Calculated properties

At the rev-vdW-DF2 level, B1 N1 [P-6m2] shows a volume of the unit cell of 35.53 Å³ and a number of atoms in the cell of 4.

According to PBE, Ga3 In1 O6 [R3] has a unit-cell volume (hexagonal axes, 30 atoms) of 325.1 Å³ and a volume per atom of 10.84 Å³.

According to r²SCAN+U, Ba1 Cl1 Cu1 O4 P1 [P2_12_12_1] has a unit-cell volume of 499.8 Å³ and a number of formula units Z of 4.

According to PBE, body-centered cubic Ag has a unit cell volume of 36.05 Å³ and a number of atoms in the cell of 2.

At the PET-OMAD-S (machine-learned potential) level, Sc2Te3 [Fddd] shows a unit cell volume of 2284 Å³ and a number of formula units Z of 16.

According to r2SCAN, IrGe [R-3m] has a conventional cell volume (hexagonal axes, 12 atoms) of 201.1 Å³ and a volume per atom of 16.76 Å³.

According to r2SCAN, Hf5Ta3N12 [R-3] has a volume of the conventional unit cell (hexagonal axes) of 1476 Å³ and a number of formula units Z of 6.

According to rigid-ion Morse (force field), Mg1 O2 Zn1 [P4mm] has a unit cell volume (12 atoms) of 111.5 Å³ and a volume per atom of 9.290 Å³.